First-principles data

DFT (r2SCAN) predicts that BaDy₂CuO₅ (Pnma, orthorhombic) (remark: 4f levels left out) has an energy above hull of 0.0 meV/atom, a density of 8.21 g/cm³ and a net moment without 4f moments of 0.00 μB per formula unit. DFT (r2SCAN) predicts that CsLiWO₄ (cesium lithium tungstate) (Cc, monoclinic) has an energy above hull of 0.0 meV/atom, a cohesive energy of 5.51 eV/atom, a density of 4.48 g/cm³ and a formation energy with spin-orbit coupling of -2.418 eV/atom.